First-principles data

Task: estimate the r²SCAN result for Na6Au2Ga (R-3m).
Answer: bulk resistivity times mean free path along the axis where the product is largest 21.6 ×10⁻¹⁶ Ω m²